cubic NaMnSe2 (Fd-3m, #227)
functional: r2SCAN
total spin moment: 4.0 μB per formula unit

triclinic MnAl3Ge (P-1, #2)
functional: r2SCAN
total spin moment: 0.00 μB per formula unit